First-principles data

[TM] BeCN2 (No. 119), under biaxial strain of +4.5% in the (001) plane, other dimensions fixed: energy relative to the unstrained cell = 24.46 meV/atom, mean in-plane stress, positive in tension = 8.541 GPa
[WC] Rb5AgAs2 (R-3m): lowest optical phonon at the zone centre (negative if imaginary) = 39.48 cm⁻¹